DFT results

| Formula | Space group | System | Functional | Cutoff frequency for 50% of the phonon heat transport [cm⁻¹] | Cutoff frequency for 90% of the phonon heat transport [cm⁻¹] |
|---|---|---|---|---|---|
| Lu2WO6 | P2/c | temperature: 300 K | DFT (r2SCAN) | 51 | 129 |
| Ba6Lu2W3O18 | R-3m | temperature: 600 K | DFT (r2SCAN) | 54 | 296 |
| Gd3BiO7 | P-1 | temperature: 300 K | DFT (r2SCAN) | 43 | 143 |
| CdGaPS | R3m | temperature: 300 K | DFT (r2SCAN) | 48 | 111 |